Simulation summary

* tetragonal BaTe₃ (barium tritelluride) (P4̄2₁m, no. 113), element: Te: DFT (r2SCAN) average screening contribution to the Te 3d5/2 shift 0.56 eV